Calculated properties

PBE+D3 predicts that Na2ZnSiO4 (C2221) has a volume of the conventional unit cell (32 atoms) of 407.7 Å³ and a volume per atom of 12.74 Å³. PET-MAD-S 1.6 (machine-learned potential) predicts that Ti4AlSiN2 (P-6m2) has a unit cell volume (8 atoms) of 102.2 Å³. PBEsol gives Cu2GeS2Te (Imm2) a cell volume V (Z = 2) of 245.8 Å³ and a volume per atom of 20.49 Å³. PBE predicts that Bi2TiAlO6 (P4/mmm) has a unit cell volume (Z = 1) of 117.8 Å³. r2SCAN gives Ba2ZnP2 (Ibam) a unit cell volume of 573.8 Å³, a number of formula units Z of 4 and a volume per atom of 28.69 Å³. r2SCAN gives Ca2AgBiS4 (Fmmm) a conventional cell volume of 1462 Å³, a number of formula units Z of 8 and a volume per atom of 22.85 Å³. r2SCAN predicts that SrNiRhGe2 (P4/nmm) has a conventional cell volume of 178.4 Å³, a number of atoms in the cell of 10 and a volume per atom of 17.84 Å³. PBEsol predicts that FeCo2Pt (P-6m2) has a unit cell volume (Z = 1) of 48.32 Å³ and a volume per atom of 12.08 Å³. r²SCAN-L predicts that Nb3GaN (Cmcm) has a volume of the unit cell (Z = 4) of 291.6 Å³ and a volume per atom of 14.58 Å³. r2SCAN gives TiSi4C5 (Imm2) a unit cell volume of 217.5 Å³ and a number of atoms in the cell of 20. PBE predicts that Cu2GaBS4 (I-4) has a unit cell volume of 266.5 Å³, a number of formula units Z of 2 and a volume per atom of 16.65 Å³. HSE06 gives ZnSb2O6 (C2/m) a unit cell volume of 221.3 Å³ and a number of formula units Z of 2. HSE06 gives KAsS3 (Immm) a volume of the unit cell of 587.7 Å³, a number of formula units Z of 4 and a volume per atom of 29.38 Å³. r²SCAN+rVV10 gives Ta4SiSb2I2 (C2/m) a conventional cell volume of 941.4 Å³ and a number of atoms in the cell of 36. r2SCAN predicts that Hf6MoIn5 (Cmmm) has a unit cell volume (Z = 2) of 500.6 Å³ and a volume per atom of 20.86 Å³. r²SCAN+D3(BJ) predicts that Sc2STe2 (Cm) has a cell volume V of 535.3 Å³ and a number of atoms in the cell of 20. PBE gives Hf5NbN6 (P-3m1) a unit-cell volume of 138.2 Å³ and a number of formula units Z of 1. PBE gives WMnFe2 (F-43m) a unit-cell volume of 199.5 Å³, a number of formula units Z of 4 and a volume per atom of 12.47 Å³. r2SCAN predicts that FeIn4Si5 (P3m1) has a unit cell volume of 1667 Å³ and a number of atoms in the cell of 80. r²SCAN+D4 gives (SO2)(Cl2)2 (Fdd2) a volume of the unit cell (56 atoms) of 1401 Å³ and a volume per atom of 25.01 Å³. r2SCAN gives CeTi14Sn4TcO40 (P1) a cell volume (Z = 1) of 663.6 Å³. MEAM (force field) predicts that Co8Pt (I4/mmm) has a cell volume V of 210.7 Å³, a number of formula units Z of 2 and a volume per atom of 11.71 Å³. PBEsol predicts that MnFe6Ge6 (P6/mmm) has a unit cell volume (Z = 1) of 167.5 Å³. BLYP gives Pb2Sn2SeSTe2 (Pm) a unit cell volume of 278.5 Å³, a number of atoms in the cell of 8 and a volume per atom of 34.81 Å³. r²SCANh predicts that Ti15OsS32 (C2/m) has a cell volume V of 1876 Å³ and a number of formula units Z of 2. Stillinger-Weber (force field) predicts that Cd5HgSe2Te4 (C2) has a unit cell volume (Z = 2) of 763.5 Å³ and a volume per atom of 31.81 Å³. r2SCAN predicts that SrGeAs2O8 (C2/m) has a unit cell volume (Z = 2) of 315.1 Å³ and a volume per atom of 13.13 Å³. r²SCAN+U gives NiSiF6 (R-3) a conventional cell volume (hexagonal axes) of 258.7 Å³ and a number of formula units Z of 3. EAM (force field) predicts that Fe2Co7Pd3 (Cm) has a cell volume V (24 atoms) of 294.1 Å³ and a volume per atom of 12.25 Å³. r²SCAN+SOC predicts that Hf3TiCN3 (Pmmm) has a unit-cell volume of 90.87 Å³, a number of atoms in the cell of 8 and a volume per atom of 11.36 Å³. r²SCAN+rVV10 gives Cd4AtI7 (Cm) a cell volume (24 atoms) of 869.1 Å³. PBEsol gives NiCuPTe2 (Cmc21) a conventional cell volume of 389.1 Å³, a number of atoms in the cell of 20 and a volume per atom of 19.45 Å³.